First-principles data

Cu₄Sn₂Se₃STe₂ in P1 was studied in r²SCAN0, where its unit cell volume equals 291.8 Å³ and its number of atoms in the cell equals 12.
Within DFT (PBE), GaSn in I4̄m2 is found to have a unit cell volume of 95.89 Å³ and a number of atoms in the cell of 4.
Within EAM (force field), Ti₂TaWCo₈ in P3m1 is found to have a unit cell volume of 155.8 Å³ and a number of atoms in the cell of 12.
RuPtNi₃Al₃ in Amm2 was studied in SOGGA, where its unit cell volume equals 196.9 Å³ and its number of atoms in the cell equals 16.
Within AM05, LiNCO in R3̄ is found to have a unit cell volume (hexagonal axes) of 1005 Å³, a number of formula units Z of 18 and a volume per atom of 13.96 Å³.
Ga₃Fe₅N in I4mm was studied in SevenNet-0 (machine-learned potential), where its unit cell volume equals 209.6 Å³ and its number of formula units Z equals 2.
Y₃Fe₂Mg in P4/mmm was studied in PET-OMat-S (machine-learned potential), where its unit cell volume equals 130.8 Å³ and its number of atoms in the cell equals 6.
Within r²SCAN+rVV10, Cu2Mn2WTe6 in P-421m is found to have a unit cell volume (Z = 2) of 618.9 Å³.
Within r²SCAN+rVV10+SOC, Ga3AlN2P2 in Amm2 is found to have a unit cell volume of 242.8 Å³ and a number of atoms in the cell of 16.
Mg₂HfCo₉ in R3̄m was studied in DFT (r2SCAN), where its unit cell volume (hexagonal axes, 36 atoms) equals 465.5 Å³.
Within DFT (r2SCAN), Fe₂RhPt₆ in C2/m is found to have a unit cell volume (18 atoms) of 262.6 Å³.
Within DFT (r2SCAN), Mn₂Cu₅Al in P4/mmm is found to have a unit cell volume (Z = 1) of 100.6 Å³.